r²SCAN+D3(BJ) predicts that VO2 (space group Fmm2) has a density of 4.428 g/cm³, a mean distance to the nearest neighbour of 1.930 Å, a lattice constant a of 2.721 Å, a lattice constant b of 9.724 Å, a lattice constant c of 4.701 Å and a mean distance from the V site to its 6 nearest neighbours of 1.931 Å. When VO2 (P21/c) is measured, the density is 4.65 g/cm³ (specific gravity).
r²SCAN+U gives perovskite YLaO₃ a density of 6.00 g/cm³ and an energy above competing phases of 16 meV/atom.
r2SCAN gives BeSr₂Ba₂O₅ (space group #2) a density of 4.99 g/cm³, an energy above competing phases of 146 meV/atom and a cohesive energy of 5.34 eV/atom.
r2SCAN predicts that WLi₃N₃ (space group #160) has a density of 5.83 g/cm³, an energy above competing phases of 129 meV/atom and a cohesive energy of 4.59 eV/atom.
r2SCAN predicts that SrTiPd2Bi2 (space group R3m) has a density of 8.51 g/cm³, a cohesive energy of 3.82 eV/atom and a states at Fermi level of 0.103 per eV per atom.
r2SCAN gives FeCd₂TlLiS₄ (space group #156) a density of 4.98 g/cm³ and a cohesive energy of 3.20 eV/atom.
r2SCAN predicts that Cu₇Pt₁₈Pd₆Ir (space group #155) has a density of 17.18 g/cm³, an energy above competing phases of 35 meV/atom, a cohesive energy of 5.12 eV/atom and a states at Fermi level of 1.14 per eV per atom.
r2SCAN gives Pd4Cu2InSn (space group Cmmm) a density of 10.69 g/cm³, a mean distance to the nearest neighbour of 2.743 Å, a lattice constant a of 5.771 Å, a lattice constant b of 7.361 Å, a lattice constant c of 5.750 Å and a mean distance from In to its 12 nearest neighbours of 2.792 Å.
r²SCAN+D4 gives GaTeBr (space group #156) a density of 4.72 g/cm³ and an energy above competing phases of 21 meV/atom. In the lab, GaTeBr (phase not stated) shows a density of 4.83 g/cm³.
r2SCAN predicts that Fe₁₉Si₁₂O₄₈ (space group #2) has a density of 4.19 g/cm³, an energy above competing phases of 88 meV/atom and a cohesive energy of 5.72 eV/atom.
r²SCAN+rVV10 gives IrLa₂Si₃ (space group #20) a density of 7.17 g/cm³, an energy above competing phases of 49 meV/atom, a cohesive energy of 6.03 eV/atom and a states at Fermi level of 0.61 per eV per atom.
r²SCAN+rVV10 predicts that WNb₃C₄ (space group #166) has a density of 9.67 g/cm³, a cohesive energy of 7.89 eV/atom and a states at Fermi level of 0.345 per eV per atom.
r²SCAN+rVV10 gives amorphous Ge₂₃Se₇₇ (at.%) (remark: a learned potential made the glass) a density of 4.179 g/cm³, a Young's modulus of 13.797 GPa, a mean coordination of 2.460, a mean bond length of 2.375 Å and a formation energy of -0.125 eV/atom.
r²SCAN+rVV10 gives SnAu₂CdSe₃S (space group #8) a density of 7.17 g/cm³, an energy above competing phases of 132 meV/atom and a cohesive energy of 3.20 eV/atom.
r²SCAN+D3(BJ) predicts that RuOI₂ (space group #71) has a density of 6.303 g/cm³, a mean distance to the nearest neighbour of 2.290 Å, a lattice constant a of 3.720 Å, a lattice constant b of 3.997 Å, a lattice constant c of 13.14 Å and a mean distance from the Ru site to its 2 nearest neighbours of 1.860 Å.
r2SCAN predicts that Nb₂FeNiLaCa₂SrO₁₂ (space group #9) has a density of 5.41 g/cm³, an energy above competing phases of 31 meV/atom and a cohesive energy of 6.19 eV/atom.